Within r²SCAN, TaRhPt3 in C2/c is found to have a unit cell volume (Z = 4) of 305.0 Å³. Within r²SCAN, TmCuIn in P-62m is found to have a unit cell volume (Z = 3) of 180.7 Å³ and a volume per atom of 20.08 Å³. Ga4SiO8 in C2/m was studied in GGA-PBEsol, where its unit cell volume (Z = 2) equals 273.7 Å³ and its volume per atom equals 10.53 Å³. Sc4P in Pbcm was studied in r²SCAN, where its unit cell volume (Z = 4) equals 441.4 Å³ and its volume per atom equals 22.07 Å³. Rb2MgO2 in Ibam was studied in r2SCAN+rVV10, where its unit cell volume equals 371.4 Å³, its number of atoms in the cell equals 20 and its volume per atom equals 18.57 Å³. Within r²SCAN, Mg2Ni3As in R-3m is found to have a unit cell volume (hexagonal axes, Z = 3) of 241.5 Å³. Within PET-OMat-S (machine-learned potential), MnCo2Sn in Fm-3m is found to have a unit cell volume (16 atoms) of 214.7 Å³ and a volume per atom of 13.42 Å³. Ir4GeSi3 in Pm was studied in GGA-PBE, where its unit cell volume equals 118.8 Å³, its number of formula units Z equals 1 and its volume per atom equals 14.85 Å³. Within r2SCAN+rVV10, open-framework elemental silicon (Si24) is found to have a unit cell volume of 518.1 Å³, a number of atoms in the cell of 24 and a volume per atom of 21.59 Å³. Within Stillinger-Weber (force field), CdZnSe2 in I-42d is found to have a unit cell volume of 401.9 Å³ and a number of formula units Z of 4. TaTi2 in Fd-3m was studied in LDA (remark: doubtful), where its unit cell volume equals 386.8 Å³, its number of atoms in the cell equals 24 and its volume per atom equals 16.12 Å³. Within vdW-DF2, Ba2HFBr2 in P-4m2 is found to have a unit cell volume (Z = 1) of 162.9 Å³. TiNbB4 in P6/mmm was studied in r²SCAN, where its unit cell volume (6 atoms) equals 53.22 Å³. Within GGA-PBEsol, Sr2Cu2O5 in Ima2 is found to have a unit cell volume (Z = 4) of 460.8 Å³. TaSnPtS6 in P3m1 was studied in rev-vdW-DF2, where its unit cell volume equals 183.5 Å³, its number of formula units Z equals 1 and its volume per atom equals 20.38 Å³. CrB-type CuZr was studied in MEAM (force field) (remark: doubtful: it relaxed to a cell whose proportions differ from the given one's by over 8%), where its unit cell volume equals 140.5 Å³, its number of atoms in the cell equals 8 and its volume per atom equals 17.56 Å³. Y2CuO4 in I4/mmm was studied in r2SCAN+U, where its unit cell volume (Z = 2) equals 172.3 Å³ and its volume per atom equals 12.31 Å³. Cu2AlGaO4 in P-3m1 was studied in GGA-PBEsol, where its unit cell volume equals 83.46 Å³, its number of formula units Z equals 1 and its volume per atom equals 10.43 Å³. SrCaMnBiO6 in Cm was studied in MACE-MPA-0 (machine-learned potential), where its unit cell volume (Z = 2) equals 266.8 Å³. LaNiGa5 in P4/mmm was studied in MACE-MPA-0 (machine-learned potential), where its unit cell volume equals 134.2 Å³ and its number of formula units Z equals 1. Within r²SCAN, pyrochlore Y2Hf2O7 in Fd-3m is found to have a unit cell volume (88 atoms) of 1144 Å³. Within PET-MAD-S 1.6+D3(BJ) (machine-learned potential), BaTiS4 in C2/c is found to have a unit cell volume of 656.2 Å³ and a number of formula units Z of 4. Within PET-OMat-S (machine-learned potential), Pb4CdS3Se2 in I4mm is found to have a unit cell volume of 542.2 Å³, a number of atoms in the cell of 20 and a volume per atom of 27.11 Å³. AgBeAlTe3 in Cc was studied in HSE, where its unit cell volume (Z = 4) equals 664.3 Å³.